Computed values

## Y2CoNi4Si3 (P-4m2)
PBEsol+DMFT results
γ$_{el}$: 43.45 mJ/(mol K²)

## BC$_{2}$V$_{6}$ (#148), -1% biaxial strain in the (0001) plane
PBEsol+DMFT results
γ$_{el}$: 22.608 mJ/(mol K²)

## ZnNi$_{2}$Co(11$\bar{2}$0) surface (#166), 5.0 Å film
PBEsol+DMFT results
γ$_{el}$: 99.92 mJ/(mol K²)

## AlCo$_{3}$ (#225)
PBEsol+DMFT results
γ$_{el}$: 95.68 mJ/(mol K²)

## LaTi2Ga4 (I4/mmm)
PBEsol+DMFT results
γ$_{el}$: 17.612 mJ/(mol K²)

## Ni$_{2}$CoIrSi$_{8}$ (#166), at 6 GPa
PBEsol+DMFT results
γ$_{el}$: 5.47 mJ/(mol K²)

## TlNb$_{2}$ (#139)
PBEsol+DMFT results
γ$_{el}$: 5.841 mJ/(mol K²)

## CuV$_{7}$ (#139)
PBEsol+DMFT results
γ$_{el}$: 32.552 mJ/(mol K²)

## Fe$_{2}$P (diiron phosphide) (#62), (100)-oriented surface, 11.0 Å film
PBEsol+DMFT results
γ$_{el}$: 39.57 mJ/(mol K²)

## Al$_{2}$Ir$_{3}$Nb (#123)
PBEsol+DMFT results
γ$_{el}$: 4.332 mJ/(mol K²)

## FeHf$_{2}$N (#194)
PBEsol+DMFT results
γ$_{el}$: 10.300 mJ/(mol K²)

## Pt$_{7}$Ni$_{2}$ (#69)
PBEsol+DMFT results
γ$_{el}$: 50.931 mJ/(mol K²)

## NiPdCo$_{4}$(11$\bar{2}$0) surface (#187), 3.8 Å film
PBEsol+DMFT results
γ$_{el}$: 262.62 mJ/(mol K²)

## CuAl2-type NiTa$_{2}$, on the lattice of Ta2Si
PBEsol+DMFT results
γ$_{el}$: 8.268 mJ/(mol K²)

## Ni$_{2}$CaSb$_{2}$ (#139)
PBEsol+DMFT results
γ$_{el}$: 6.030 mJ/(mol K²)

## V6GaNi (P-4m2), 2 + 2 superlattice
PBEsol+DMFT results
γ$_{el}$: 34.840 mJ/(mol K²)